Computed values

## Mo₃TaTi₂ (space group Cmmm), +2% strain along the [100] axis, no transverse cell relaxation
PET-OMAD-S (machine-learned potential) results
min. optical phonon freq. at Γ (imag. as negative): 114.4 cm^-1